HfGa4Al in P21/m / r2SCAN meta-GGA / Fermi-level DOS projected onto Hf 5d orbitals (per eV per Hf atom) 0.56 / Fermi-level DOS projected onto Ga 4s orbitals (per eV per Ga atom) 0.063 / Fermi-level DOS projected onto Ga 4p orbitals (per eV per Ga atom) 0.18 / Fermi-level DOS projected onto Al 3p orbitals (per eV per Al atom) 0.14
EuCo2Ga8 in Pbam / r2SCAN meta-GGA / Fermi-level DOS projected onto Eu 5d orbitals (per eV per Eu atom) 0.14 / Fermi-level DOS projected onto Eu 4f orbitals (per eV per Eu atom) 0.39 / Fermi-level DOS projected onto Co 3d orbitals (per eV per Co atom) 0.33 / Fermi-level DOS projected onto Ga 4s orbitals (per eV per Ga atom) 0.023 / Fermi-level DOS projected onto Ga 4p orbitals (per eV per Ga atom) 0.10
CaYRhPt in P4mm / r2SCAN meta-GGA / Fermi-level DOS projected onto Ca 3d orbitals (per eV per Ca atom) 0.12 / Fermi-level DOS projected onto Y 4d orbitals (per eV per Y atom) 0.35 / Fermi-level DOS projected onto Rh 4d orbitals (per eV per Rh atom) 0.26 / Fermi-level DOS projected onto Pt 5d orbitals (per eV per Pt atom) 0.11
CaIrSn3 in I4mm / r2SCAN meta-GGA / Fermi-level DOS projected onto Ca 3d orbitals (per eV per Ca atom) 0.20 / Fermi-level DOS projected onto Ir 5d orbitals (per eV per Ir atom) 0.37 / Fermi-level DOS projected onto Sn 5s orbitals (per eV per Sn atom) 0.060 / Fermi-level DOS projected onto Sn 5p orbitals (per eV per Sn atom) 0.27
MnCo5Ge3 in P63/mcm / r2SCAN meta-GGA / Fermi-level DOS projected onto Mn 3d orbitals (per eV per Mn atom) 0.31 / Fermi-level DOS projected onto Co 3d orbitals (per eV per Co atom) 0.51 / Fermi-level DOS projected onto Ge 4s orbitals (per eV per Ge atom) 0.016 / Fermi-level DOS projected onto Ge 4p orbitals (per eV per Ge atom) 0.12
ScZr2InB in P4/mmm / r2SCAN meta-GGA / Fermi-level DOS projected onto Sc 3d orbitals (per eV per Sc atom) 0.56 / Fermi-level DOS projected onto Zr 4d orbitals (per eV per Zr atom) 0.79 / Fermi-level DOS projected onto In 5s orbitals (per eV per In atom) 0.002 / Fermi-level DOS projected onto In 5p orbitals (per eV per In atom) 0.027 / Fermi-level DOS projected onto B 2p orbitals (per eV per B atom) 0.17
La4SiSb2 in I-42d / r2SCAN+rVV10 / Fermi-level DOS projected onto La 5d orbitals (per eV per La atom) 1.31 / Fermi-level DOS projected onto La 4f orbitals (per eV per La atom) 0.11 / Fermi-level DOS projected onto Si 3p orbitals (per eV per Si atom) 0.19 / Fermi-level DOS projected onto Sb 5s orbitals (per eV per Sb atom) 0.009 / Fermi-level DOS projected onto Sb 5p orbitals (per eV per Sb atom) 0.13
Ba3AuIn3 in C2/m / r2SCAN meta-GGA / Fermi-level DOS projected onto Ba 5d orbitals (per eV per Ba atom) 0.54 / Fermi-level DOS projected onto Au 5d orbitals (per eV per Au atom) 0.10 / Fermi-level DOS projected onto In 5s orbitals (per eV per In atom) 0.031 / Fermi-level DOS projected onto In 5p orbitals (per eV per In atom) 0.79
Zr2CoAu in P4/mmm / r2SCAN meta-GGA / Fermi-level DOS projected onto Zr 4d orbitals (per eV per Zr atom) 1.17 / Fermi-level DOS projected onto Co 3d orbitals (per eV per Co atom) 0.27 / Fermi-level DOS projected onto Au 5d orbitals (per eV per Au atom) 0.15
MgMnAs in P4/nmm / r2SCAN meta-GGA / Fermi-level DOS projected onto Mn 3d orbitals (per eV per Mn atom) 0.91 / Fermi-level DOS projected onto As 4s orbitals (per eV per As atom) 0.019 / Fermi-level DOS projected onto As 4p orbitals (per eV per As atom) 0.12
PdCu4Au5 in P4/mmm / r2SCAN meta-GGA / Fermi-level DOS projected onto Pd 4d orbitals (per eV per Pd atom) 0.34 / Fermi-level DOS projected onto Cu 3d orbitals (per eV per Cu atom) 0.10 / Fermi-level DOS projected onto Au 5d orbitals (per eV per Au atom) 0.088
AgCoSe4 in P2/m / r2SCAN meta-GGA / Fermi-level DOS projected onto Co 3d orbitals (per eV per Co atom) 0.25 / Fermi-level DOS projected onto Ag 4d orbitals (per eV per Ag atom) 0.11 / Fermi-level DOS projected onto Se 4p orbitals (per eV per Se atom) 0.20
ordered Ta0.5Nb0.5MoB2 in Amm2 / r2SCAN meta-GGA / Fermi-level DOS projected onto Ta 5d orbitals (per eV per Ta atom) 0.53 / Fermi-level DOS projected onto Nb 4d orbitals (per eV per Nb atom) 0.67 / Fermi-level DOS projected onto Mo 4d orbitals (per eV per Mo atom) 0.69 / Fermi-level DOS projected onto B 2p orbitals (per eV per B atom) 0.098
La2Y4Sb3N2 in I4/mmm / r2SCAN+rVV10 / Fermi-level DOS projected onto La 5d orbitals (per eV per La atom) 1.27 / Fermi-level DOS projected onto La 4f orbitals (per eV per La atom) 0.085 / Fermi-level DOS projected onto Y 4d orbitals (per eV per Y atom) 0.60 / Fermi-level DOS projected onto Sb 5s orbitals (per eV per Sb atom) 0.004 / Fermi-level DOS projected onto Sb 5p orbitals (per eV per Sb atom) 0.061 / Fermi-level DOS projected onto N 2p orbitals (per eV per N atom) 0.058
Cu3AuAl2 in C2/m / r2SCAN meta-GGA / Fermi-level DOS projected onto Cu 3d orbitals (per eV per Cu atom) 0.073 / Fermi-level DOS projected onto Au 5d orbitals (per eV per Au atom) 0.061 / Fermi-level DOS projected onto Al 3p orbitals (per eV per Al atom) 0.26
MoPd4Pt in P2/m / r2SCAN meta-GGA / Fermi-level DOS projected onto Mo 4d orbitals (per eV per Mo atom) 1.48 / Fermi-level DOS projected onto Pd 4d orbitals (per eV per Pd atom) 0.62 / Fermi-level DOS projected onto Pt 5d orbitals (per eV per Pt atom) 0.64